{"compound": "LaCuSb", "space_group": "P63/mmc", "method": "r2SCAN", "unit cell volume (Z = 4) [Å³]": 298.2}
{"compound": "As3BiNa4Rb8", "space_group": "Imm2, orthorhombic", "method": "PBEsol", "volume of the conventional unit cell [Å³]": 1181, "number of formula units Z": 2, "volume per atom [Å³]": 36.91}
{"compound": "AcBr6Na2Rb", "space_group": "R3, rhombohedral", "method": "r2SCAN+rVV10", "unit cell volume (hexagonal axes) [Å³]": 1045, "number of atoms in the cell": 30, "volume per atom [Å³]": 34.82}
{"compound": "HfTe8VZr2", "space_group": "C2/m, monoclinic", "method": "rev-vdW-DF2", "cell volume V [Å³]": 685.6, "number of atoms in the cell": 24, "volume per atom [Å³]": 28.57}
{"compound": "LiAuTa2O6", "space_group": "R3", "method": "PBEsol", "unit-cell volume (hexagonal axes, 30 atoms) [Å³]": 342.4}
{"compound": "Al12Mg16Ni", "space_group": "R3m, rhombohedral", "method": "PBE", "unit-cell volume (hexagonal axes, Z = 3) [Å³]": 1700, "volume per atom [Å³]": 19.54}
{"compound": "InGaPAs", "space_group": "R3m", "method": "SevenNet-0 (machine-learned potential)", "unit cell volume (hexagonal axes) [Å³]": 601.1, "number of atoms in the cell": 24, "volume per atom [Å³]": 25.05}
{"compound": "Cu4PtTi", "space_group": "F-43m, cubic", "method": "HSE06", "unit cell volume (24 atoms) [Å³]": 307.9}
{"compound": "Ge3SSe3Sn", "space_group": "Pm, monoclinic", "method": "LDA", "cell volume [Å³]": 175.9, "number of formula units Z": 1, "volume per atom [Å³]": 21.99}
{"compound": "SSeTi", "space_group": "P6_3mc, hexagonal", "method": "PBE+D3(BJ)", "conventional cell volume [Å³]": 118.5, "number of atoms in the cell": 6}
{"compound": "InGaZnO4", "space_group": "R3m", "method": "PBEsol", "unit-cell volume (hexagonal axes, 21 atoms) [Å³]": 245.0}
{"compound": "layered perovskite lanthanum dititanate", "space_group": "P2_1, monoclinic", "method": "r2SCAN+D3", "unit cell volume (Z = 4) [Å³]": 554.0, "volume per atom [Å³]": 12.59}
{"compound": "FeMn2Ni9", "space_group": "P4/mmm, tetragonal", "method": "MEAM (force field)", "cell volume (Z = 1) [Å³]": 135.3, "volume per atom [Å³]": 11.27}
{"compound": "Cl6CsLiTe", "space_group": "P312, trigonal", "method": "PET-MAD-S 1.6 (machine-learned potential)", "unit cell volume [Å³]": 299.9, "number of atoms in the cell": 9, "volume per atom [Å³]": 33.32}
{"compound": "Cu5S4Se", "space_group": "P-3m1, trigonal", "method": "r2SCAN+rVV10", "unit-cell volume [Å³]": 688.0, "number of formula units Z": 4, "volume per atom [Å³]": 17.20}
{"compound": "K2Li2HfS4", "space_group": "C2/m", "method": "PBEsol", "unit cell volume [Å³]": 373.6, "number of atoms in the cell": 18, "volume per atom [Å³]": 20.75}
{"compound": "PtAs2 (platinum diarsenide)", "space_group": "Pa-3, cubic", "method": "r2SCAN", "conventional cell volume (Z = 4) [Å³]": 217.0, "volume per atom [Å³]": 18.08}
{"compound": "Cu2InGaTe4", "space_group": "I-4", "method": "PET-MAD-S 1.6 (machine-learned potential)", "unit cell volume (16 atoms) [Å³]": 461.3}
{"compound": "Ir3La8", "space_group": "R-3, rhombohedral", "method": "r2SCAN", "volume of the conventional unit cell (hexagonal axes, Z = 3) [Å³]": 1095, "volume per atom [Å³]": 33.18}
{"compound": "H9N5O17", "space_group": "P1, triclinic", "method": "r2SCAN+rVV10", "cell volume (Z = 1) [Å³]": 315.3}
{"compound": "CrSCl", "space_group": "Pmmn", "method": "r2SCAN+rVV10", "volume of the conventional unit cell (6 atoms) [Å³]": 119.6}
{"compound": "BeSeTeZn", "space_group": "Cc, monoclinic", "method": "PET-MAD-S 1.6 (machine-learned potential)", "unit-cell volume [Å³]": 359.4, "number of formula units Z": 4}
{"compound": "AsGa5P4", "space_group": "I-4m2, tetragonal", "method": "GFN1-xTB (tight binding)", "unit cell volume [Å³]": 455.4, "number of formula units Z": 2}
{"compound": "Ge4IrPt", "space_group": "P4/mmm, tetragonal", "method": "MS0", "unit-cell volume [Å³]": 103.6, "number of formula units Z": 1}
{"compound": "ZnIn2S4 (zinc indium sulfide)", "space_group": "Cmc2_1, orthorhombic", "method": "PBE", "conventional cell volume [Å³]": 614.0, "number of formula units Z": 4, "volume per atom [Å³]": 21.93}
{"compound": "CoPtNi3Al3", "space_group": "Amm2", "method": "r2SCAN", "unit cell volume (Z = 2) [Å³]": 191.5, "volume per atom [Å³]": 11.97}
{"compound": "O11Sc2Ti4", "space_group": "C2/m, monoclinic", "method": "PBEsol", "unit cell volume (Z = 2) [Å³]": 396.9, "volume per atom [Å³]": 11.67}
{"compound": "F6GaY", "space_group": "Fm-3m, cubic", "method": "PBEsol", "conventional cell volume [Å³]": 532.8, "number of atoms in the cell": 32}
{"compound": "AlCo2Ni", "space_group": "P4/mmm, tetragonal", "method": "MACE-MPA-0 (machine-learned potential)", "volume of the unit cell [Å³]": 45.35, "number of formula units Z": 1, "volume per atom [Å³]": 11.34}
{"compound": "ClO6RuY", "space_group": "Pc, monoclinic", "method": "r2SCAN+rVV10", "unit cell volume (Z = 4) [Å³]": 542.2}
{"compound": "Al5AuMoW", "space_group": "Pmm2, orthorhombic", "method": "HSE06", "unit cell volume (Z = 1) [Å³]": 120.4, "volume per atom [Å³]": 15.05}
{"compound": "Al2Co3Cu", "space_group": "P3m1, trigonal", "method": "PET-OMat-S (machine-learned potential)", "cell volume V [Å³]": 72.54, "number of formula units Z": 1}